formula, symmetry, case, method, remark, result
Sr₂Sc₂(B₂O₅)(BO₃)₂, P-1, excess electron self-trapped as a small polaron, r2SCAN meta-GGA, -, E_ST 1.02 eV; energy level below the conduction band minimum 2.25 eV; distortion energy E_dist 1.23 eV
TeO2, C2/c, self-trapped hole, r²SCAN+rVV10, no self-trapped carrier was found, E_ST 0.00 eV